With DFT-r2SCAN, we obtain for F4HORbTe (C2/c, no. 15) a strongest infrared line of 3391 cm-1, a strongest infrared line's intensity of 1695 km/mol, a total infrared intensity of 3618 km/mol and a highest polar longitudinal frequency of 3433 cm-1.
With DFT-r2SCAN, we obtain for α-Sm2S3 (Pnma) a strongest infrared line of 204 cm-1, a strongest infrared line's intensity of 552 km/mol, a total infrared intensity of 2636 km/mol and a highest polar longitudinal frequency of 336 cm-1.
With DFT-r2SCAN, we obtain for RuSeS (Pmn21) a strongest infrared line of 311 cm-1, a strongest infrared line's intensity of 202 km/mol, a total infrared intensity of 989 km/mol and a highest polar longitudinal frequency of 398 cm-1.
With r2SCAN+rVV10 and r2SCAN, we obtain for As2BCs3 (C2/c, no. 15) a strongest infrared line of 998 cm-1, a strongest infrared line's intensity of 1378 km/mol, a total infrared intensity of 1788 km/mol and a highest polar longitudinal frequency of 1025 cm-1.
Calculations on MnMoN4Sr2 (Pmmn, no. 59) with r2SCAN and HSE06 yield a strongest infrared line of 650 cm-1, a strongest infrared line's intensity of 3241 km/mol, a total infrared intensity of 9259 km/mol and a highest polar longitudinal frequency of 894 cm-1.
Calculations on AlCOY (P63mc, no. 186) with DFT-r2SCAN yield a strongest infrared line of 520 cm-1, a strongest infrared line's intensity of 2221 km/mol, a total infrared intensity of 5544 km/mol and a highest polar longitudinal frequency of 796 cm-1.
Calculations on Er3F5O2 (Pnma, no. 62) with DFT-r2SCAN yield a strongest infrared line of 248 cm-1, a strongest infrared line's intensity of 435 km/mol, a total infrared intensity of 3994 km/mol and a highest polar longitudinal frequency of 627 cm-1.
With r2SCAN and HSE06, we obtain for SrCaCu2F8 (I-4) a strongest infrared line of 438 cm-1, a strongest infrared line's intensity of 1347 km/mol, a total infrared intensity of 2808 km/mol and a highest polar longitudinal frequency of 555 cm-1.
With DFT-r2SCAN, we obtain for TiMnIrSi (F-43m) a strongest infrared line of 287 cm-1, a strongest infrared line's intensity of 4507 km/mol, a total infrared intensity of 5995 km/mol and a highest polar longitudinal frequency of 404 cm-1.
Calculations on Ba2FeInO5 (Imma, no. 74) with r2SCAN+U and HSE06 yield a strongest infrared line of 634 cm-1, a strongest infrared line's intensity of 931 km/mol, a total infrared intensity of 6446 km/mol and a highest polar longitudinal frequency of 770 cm-1.
Calculations on chalcopyrite MgN2Si (I-42d, no. 122) with DFT-r2SCAN yield a strongest infrared line of 738 cm-1, a strongest infrared line's intensity of 1204 km/mol, a total infrared intensity of 4303 km/mol and a highest polar longitudinal frequency of 1014 cm-1.
With DFT-r2SCAN, we obtain for B4Ba5F2O10 (C2/c, no. 15) a strongest infrared line of 1353 cm-1, a strongest infrared line's intensity of 2655 km/mol, a total infrared intensity of 13452 km/mol and a highest polar longitudinal frequency of 1430 cm-1.
With DFT-r2SCAN, we obtain for KZr2(AsO4)3 (R-3c) a strongest infrared line of 817 cm-1, a strongest infrared line's intensity of 7450 km/mol, a total infrared intensity of 18095 km/mol and a highest polar longitudinal frequency of 1020 cm-1.
With DFT-r2SCAN, we obtain for AgF8GaSr2 (C2/m, no. 12) a strongest infrared line of 294 cm-1, a strongest infrared line's intensity of 479 km/mol, a total infrared intensity of 2522 km/mol and a highest polar longitudinal frequency of 545 cm-1.
With DFT-r2SCAN, we obtain for HfLa2N2S2 (I4/mmm, no. 139) a strongest infrared line of 47 cm-1, a strongest infrared line's intensity of 4975 km/mol, a total infrared intensity of 11879 km/mol and a highest polar longitudinal frequency of 663 cm-1.
With r2SCAN+U, we obtain for F5InTi (Immm, no. 71) a strongest infrared line of 541 cm-1, a strongest infrared line's intensity of 1456 km/mol, a total infrared intensity of 4264 km/mol and a highest polar longitudinal frequency of 734 cm-1.